Compound	Space group	System	Functional	Remark	Result
Ca3SbBO3	P63/mmc, hexagonal	point defect H(i), at the defect's most favorable μ limit	r2SCAN with HSE06 band edges	-	formation energy (charge +1, Fermi level at VBM) 0.60 eV; formation energy (charge 0, Fermi level at VBM) 1.68 eV; formation energy (charge -1, Fermi level at VBM) 2.91 eV
zinc-blende ZnSe	F-43m	interstitial Ti, in the growth that favours it most	r2SCAN with HSE06 band edges	further charges may be stable	formation energy (charge +2, Fermi level at VBM) -0.31 eV; formation energy (charge +1, Fermi level at VBM) 1.10 eV